BiAl0.75Sc0.25O3/AgSbO3 interface, strained to AgSbO3 (001) by a dielectric-dependent hybrid+SOC -> hole barrier from the first layer into the second 0.172 eV, calculated first layer's gap 2.888 eV, calculated second layer's gap 1.001 eV
AlN/Al0.6875Ga0.3125N interface, strained to AlN (10−10) by HSE06+SOC (remark: this method failed a lab check: barrier for holes) -> hole barrier from the first layer into the second -0.285 eV
Ge/Si0.5Ge0.40625Sn0.09375 interface, strained to Ge (001) by HSE06+SOC -> hole barrier from the first layer into the second 0.255 eV, calculated first layer's gap 0.716 eV, calculated second layer's gap 0.768 eV
PbHfO3/PbZr0.75Sn0.25O3 interface, strained to PbZr0.75Sn0.25O3 (001) by a dielectric-dependent hybrid+SOC -> hole barrier from the first layer into the second 0.057 eV, calculated first layer's gap 3.424 eV, calculated second layer's gap 3.600 eV
La0.5Y0.5ScO3/CaHf0.5Ge0.5O3 on SrTiO3(001) by a dielectric-dependent hybrid+SOC -> hole barrier from the first layer into the second 0.747 eV, calculated first layer's gap 6.37 eV, calculated second layer's gap 6.90 eV
In0.5Ga0.5P/Ge interface, strained to Ge (110) by HSE06+SOC -> hole barrier from the first layer into the second -0.998 eV, calculated first layer's gap 1.944 eV, calculated second layer's gap 0.716 eV
β-AlIn0.25Ga0.75O3/β-Al0.75Ga1.25O3 interface, strained to β-AlIn0.25Ga0.75O3 (−201) by a dielectric-dependent hybrid+SOC (remark: this method failed a lab check: barrier for holes) -> hole barrier from the first layer into the second 0.076 eV
β-Al1.25Ga0.75O3/β-In0.25Ga1.75O3 interface, strained to β-Ga2O3 (010) by a dielectric-dependent hybrid+SOC (remark: this method failed a lab check: barrier for holes) -> hole barrier from the first layer into the second -0.0318 eV